Q: What does DFT-r2SCAN give for Ba2AgZn2 [C2/m]?
A: The Ba 5d PDOS at E$_{F}$ (states/eV/Ba atom) is 1.15, the Ag 4d PDOS at E$_{F}$ (states/eV/Ag atom) is 0.032 and the Zn 3d PDOS at E$_{F}$ (states/eV/Zn atom) is 0.005.

Task: estimate the DFT-r2SCAN result for MgTiNi$_{2}$Sb$_{2}$ [I$\bar{4}$2d, #122] (600 K).
Answer: median MFP of heat-carrying phonons 28 nm, median velocity of the phonons responsible for heat conduction 3.0 km s⁻¹ and median relaxation time of heat-carrying phonons 7.7 ps

Task: estimate the r2SCAN+rVV10 result for K$_{3}$Mn$_{5}$Al$_{2}$O$_{14}$ [Cm, #8].
Answer: volume per atom 12.9 A^3/atom

Q: What does DFT-PBEsol give for NaLiTeO$_{4}$ [I$\bar{4}$, #82]?
A: The softest optical mode frequency at q = 0 (negative if unstable) is 135.2 cm^-1, the average high-frequency dielectric constant is 2.612, the direction-averaged n(0) is 1.616 and the n$_{e}$ − n$_{o}$ is 0.032.